Simulation summary

crystal; symmetry; case; theory; result
Li2O7P2Pd; Imma, #74; evaluated at temperature T = 600 K; DFT (r2SCAN); "cubic-to-harmonic force ratio in percent at classical thermal displacements 20; Γ_4ph as a percentage of Γ_total for heat-carrying phonons 23; Wigner coherence term as a percentage of total κL 22"
As2O9Sr2V; Cc, #9; (10-1) surface plane, top layer O, then O and O, from the bulk band edges; r²SCAN+U; surface ionisation energy 5.86 eV
InGeO3; P-31m; -; DFT-PBEsol; electron band mass 0.23 mₑ
O8SnSr6; Fm-3m, #225; evaluated at temperature T = 600 K; DFT (r2SCAN); "median heat-carrier MFP 23 nm; median vg (heat carriers) 3.1 km s⁻¹; median heat-carrier lifetime 6.3 ps"
MoO6Sn2; P4_2/mnm, #136; (001) surface plane, top layer SnO2, then MoO2, from the bulk band edges; r²SCAN+U; surface ionisation energy 5.08 eV
YScO2(O2); Cm; -; DFT (r2SCAN); "volumetric mass density 4.67 g/cm³; E_hull (compound itself excluded from the hull) 76 meV/atom; atomisation energy per atom 6.40 eV per atom"
CuRhY2; Fm-3m, #225; -; DFT (r2SCAN); "reflectivity at 450 nm 41 %; reflectivity at 550 nm 39 %; reflectivity at 633 nm 46 %; reflectivity at 650 nm 47 %"
beta-tungsten trioxide; Pbcn, #60; inner-shell 4f electrons of W atoms, reference: tungsten, in space group 229; DFT (r2SCAN); "VBM-referenced binding energy (BE) 33.06 eV; binding energy shift ΔEB 1.66 eV; initial-state BE shift 0.20 eV; final-state contribution to the core-level shift 1.46 eV"
Na2MnGe2Se6; I4/mcm; at 300 K; r²SCAN+rVV10; "lattice thermal conductivity (kL) 0.97 W m⁻¹ K⁻¹; phonon thermal conductivity of the isotopically pure crystal 0.99 W m⁻¹ K⁻¹; lattice contribution to the thermal conductivity with 100 nm grains 0.79 W m⁻¹ K⁻¹; phononic thermal diffusivity 0.64 mm²/s; volumetric heat capacity at constant volume 1.52 MJ/(m³ K); heat-capacity-weighted phonon–phonon linewidth in per cent of frequency 4.6"
Ni3Si on Si(110), with segregated Al; -; -; DFT (r2SCAN); interface energy per unit area 0.43 J/m2
gallium fluoride; R-3c, #167; evaluated at temperature T = 600 K; DFT (r2SCAN); "median heat-carrier MFP 10 nm; median vg (heat carriers) 3.3 km s⁻¹; median heat-carrier lifetime 2.9 ps"
monolayer PtSe2 on 1T-TaSe2; -; -; r²SCAN+rVV10; "unrelaxed work of separation W_sep 0.279 J/m2; height of the monolayer above the substrate surface 3.35 Å; WF of the contact 4.85 eV"
wurtzite aluminum nitride; -; -; DFT (r2SCAN); largest principal value of the r2SCAN BTE lattice thermal conductivity tensor at 300 K 349.45 W m⁻¹ K⁻¹
ordered Au3In0.75Al0.25; P4/mmm, #123; -; DFT (r2SCAN); "occupation n_5d per Au atom 9.7; Au 5d-band center vs. EF (occupied states) -4.82 eV; occupation n_5s per In atom 1.3; In 5s-band center vs. EF (occupied states) -6.24 eV; occupation n_5p per In atom 2.4; In 5p-band center vs. EF (occupied states) -4.28 eV"
Br6LiMn2Na; R3, #146; -; hybrid DFT (HSE06); maximum absolute local magnetic moment on Mn (atomic-sphere integration) 4.55 μB
CuBSe2(101)/CeO2(110) junction; -; -; r²SCAN+rVV10; "work of separation W_sep 0.861 J/m2; shortest interatomic distance across the interface 1.89 Å; interfacial dipole energy 1.42 eV"
AuCoS2; P6_3/mmc, #194; valence-band holes; HSE06 with spin–orbit coupling; "Seebeck coefficient (1e+18 cm⁻³ doping, 900 K) 580 uV/K; Seebeck coefficient (1e+19 cm⁻³ doping, 900 K) 410 uV/K; Seebeck coefficient (1e+20 cm⁻³ doping, 900 K) 224 uV/K; Seebeck coefficient (1e+21 cm⁻³ doping, 900 K) 92 uV/K"
H3Pu2Se; P6_3/mmc, #194; -; DFT (r2SCAN); net spin moment 1.83 Bohr magnetons per atom
Na2NpS6Sc2; C2/m, #12; -; DFT (r2SCAN); "electron effective mass me* along the b direction 1.7 mₑ; electron effective mass along a 4.0 mₑ"
Mn5P4; I4/m; -; DFT (r2SCAN); net spin moment 0.00 Bohr magnetons per atom
B2H8KTl; R-3m, #166; -; DFT (r2SCAN); "occupation n_3p per K atom 6.0; occupied K 3p band center relative to the valence band maximum -11.64 eV; occupation n_6s per Tl atom 2.0; occupied Tl 6s band center relative to the valence band maximum -2.28 eV; occupation n_6p per Tl atom 0.4; occupied Tl 6p band center relative to the valence band maximum -3.08 eV"
Ag3As2K3; R-3m, #166; -; r²SCAN+rVV10; "hydrostatic pressure coefficient of the energy gap -82.6 meV/GPa; calculated slope of Eg versus the natural logarithm of volume 2.41 eV; calculated aV (lowest direct gap) 2.41 eV; bulk modulus of elasticity 29.1 GPa"
chalcopyrite silver aluminum selenide; -; free carriers (electrons); HSE06 with spin–orbit coupling; "Seebeck coefficient (1e+18 cm⁻³ doping, 900 K) -412 uV/K; Seebeck coefficient (1e+19 cm⁻³ doping, 900 K) -221 uV/K; Seebeck coefficient (1e+20 cm⁻³ doping, 900 K) -78 uV/K"
Ta4Si3; I4/mmm; -; DFT-PBEsol; electronic density of states near the Fermi level (within about 0.4 eV) 0.520 states/eV per atom